{"formula": "ordered Ca2Sn0.5Ge0.5P2", "sg": "Cm", "xc": "r2SCAN", "remark": "doubtful: the cell and its end members may not have kept one structure", "energy of mixing from Ca2GeP2 and Ca2SnP2 in the Cmc21 structure [meV/atom]": 6.101}